Calculated properties

Task: estimate the DFT (r2SCAN) result for WRuAl (#63).
Answer: ρλ product along the least favorable axis 30.4 ×10⁻¹⁶ Ω m²

Q: What does DFT (r2SCAN) give for La2YNi (#62)?
A: The ρλ product along the least favorable axis is 29.9 ×10⁻¹⁶ Ω m² and the transport spin polarization is 5 %.

Task: estimate the DFT (r2SCAN) result for BaIr2Ge2 (#70).
Answer: ρλ product along the least favorable axis 43.2 ×10⁻¹⁶ Ω m²

Task: estimate the DFT (r2SCAN) result for Sc3NiPd2Ga3 (#189).
Answer: ρλ product along the least favorable axis 18.0 ×10⁻¹⁶ Ω m²

Task: estimate the DFT (r2SCAN) result for ScAu4In (Cmmm).
Answer: ρλ product along the least favorable axis 17.2 ×10⁻¹⁶ Ω m²

Q: What does r²SCAN+rVV10 give for Ni2PtSe6 (#12)?
A: The ρλ product along the least favorable axis is 21.6 ×10⁻¹⁶ Ω m².

Q: What does DFT (r2SCAN) give for Ni8B2As (C2/m)?
A: The ρλ product along the least favorable axis is 17.5 ×10⁻¹⁶ Ω m².

Q: What does DFT (r2SCAN) give for BaLaCuSi3 (#69)?
A: The ρλ product along the least favorable axis is 50.8 ×10⁻¹⁶ Ω m².

Q: What does DFT (r2SCAN) give for Y2Pd (I4/mmm)?
A: The ρλ product along the least favorable axis is 17.1 ×10⁻¹⁶ Ω m² and the transport spin polarization is 2 %.

Q: What does DFT (r2SCAN) give for CrMn2As4 (#12)?
A: The ρλ product along the least favorable axis is 27.4 ×10⁻¹⁶ Ω m² and the transport spin polarization is 43 %.

Q: What does DFT (r2SCAN) give for Ba2Pt4ZnSn3 (P-4m2)?
A: The ρλ product along the least favorable axis is 32.8 ×10⁻¹⁶ Ω m².

Q: What does DFT (r2SCAN) give for Hf2NiAu3Al2 (#156)?
A: The ρλ product along the least favorable axis is 44.0 ×10⁻¹⁶ Ω m².

Task: estimate the DFT (r2SCAN) result for Y6Ir5Au (#65).
Answer: ρλ product along the least favorable axis 16.7 ×10⁻¹⁶ Ω m² and transport spin polarization 42 %

Task: estimate the DFT (r2SCAN) result for ZrTaC2 (#123).
Answer: ρλ product along the least favorable axis 10.6 ×10⁻¹⁶ Ω m²

Q: What does DFT (r2SCAN) give for ZrTi3As2P2 (P3m1)?
A: The ρλ product along the least favorable axis is 41.9 ×10⁻¹⁶ Ω m².

Q: What does DFT (r2SCAN) give for Ca8Ag2Si (#8)?
A: The ρλ product along the least favorable axis is 68.9 ×10⁻¹⁶ Ω m² and the transport spin polarization is 38 %.